Computed values

formula, space group, system, theory, remark, result
BaAgInTe₃, P2₁/m, -, r2SCAN+rVV10 shifted to the HSE06 gap, -, calculated onset energy in excess of the band gap Eg 0.25 eV; absorption threshold for vertical transitions at α = 10 μm⁻¹ 2.24 eV; direct-transition absorption coefficient α(589 nm) 5.7 per μm; theoretical maximum power conversion efficiency of a 0.5 μm thick solar cell from direct absorption 25.5 %
Sc₆O₅N, P3̄m1, -, r2SCAN, -, heat of formation -3.0 eV/atom
rutile TiO2, P42/mnm, Mg on Ti's site next to Nb on Ti's site, HSE06, sensitive to the host's soft mode, complex binding energy for Mg_Ti′′ + Nb_Ti• ⇌ (Mg_Ti–Nb_Ti)′ (positive means attraction) 0.05 eV
Rh₂Ir₃Pt₂, Cmmm, -, r2SCAN, -, average Bader volume of Rh 13.4 Å^3; average Bader volume of Ir 14.3 Å^3; average Bader volume of Pt 16.5 Å^3
Th3Cd2C, Cmmm, -, r2SCAN, -, ρ(300 K) 54 μΩ·cm
Cd4HgSeTe4, Cm, "(010) surface, 6.8 Å film", HISS, -, calculated minimum direct band gap 2.344 eV
Sc₃SnS₆, R3̄, -, r2SCAN, -, "constant-volume specific heat (Cv, 298 K) 0.508 kJ/(kg K)"
Y5SiSe4, I4/m, "(100) surface, 4.5 Å film", HSE06, doubtful: it includes the strain energy of another functional's geometry, surface formation energy 1.0 J/m2
Ta₆NiAu, Pm3̄, -, r2SCAN, -, incompressibility 214 GPa
SrAm₂Se₄, I4̄2d, -, r2SCAN+rVV10, -, 4d-projected local density of states at the Fermi level per eV per strontium atom 0.074; 6d-projected local density of states at the Fermi level per eV per americium atom 0.13; 5f-projected local density of states at the Fermi level per eV per americium atom 1.76; 4p-projected local density of states at the Fermi level per eV per selenium atom 0.25
AsP, R3̄m, -, r2SCAN+rVV10, -, minimum arsenic–phosphorus bond distance d_min 2.39 angstrom
Ti₄Ni₁₅Ga, P4/mmm, -, r2SCAN, -, electric field gradient Vzz at Ga 0.28 ×10²¹ V/m²; quadrupole asymmetry parameter for gallium 0.00; abs(CQ) for Ga 1.15 MHz; highest ν_NQR(Ga) 0.577 MHz
Hf₂CN₄, P3̄m1, -2% uniaxial strain parallel to [0001], HSE06, -, lattice parameter a 3.525 angstrom; unit-cell edge length c 7.838 angstrom; crystallographic density Dx 8.369 g/cm^3; avg. NN distance rNN 1.713 angstrom; smallest first-neighbour distance of carbon 1.220 angstrom; maximum first-shell C–neighbour separation r_max 1.220 angstrom
Co₂ZrGe₂, I4/mmm, "+1.6% biaxial strain parallel to (110), zero out-of-plane strain", r2SCAN, -, lowest Γ-point phonon frequency excluding acoustic modes (imaginary reported as negative) 126.3 cm^-1
K₂CaZr(C₂O₄)₄·8H₂O, I4̄, -, r2SCAN+rVV10, -, second-order elastic constant C11 86.2 GPa; second-order elastic constant C12 18.5 GPa; second-order elastic constant C13 16.8 GPa; second-order elastic constant C33 41.1 GPa; second-order elastic constant C44 12.2 GPa; second-order elastic constant C66 -0.2 GPa
Ti5Mn, P4/mmm, -, r2SCAN, -, heat of formation 0.0 eV/atom